DFT results

Compound, Theory, Result
nickel diantimonide (010) [Pnnm] with a zirconium carbide (100) [Fm-3m] overlayer, r2SCAN+rVV10, work of interfacial separation 1.35 J/m^2; shortest interatomic distance across the interface 1.85 Å; V_CPD -0.470 eV
Pbcm PbO(100) on P42/mnm Bi2MgO6(101), r2SCAN+rVV10, work of interfacial separation 0.478 J/m^2; shortest interatomic distance across the interface 2.74 Å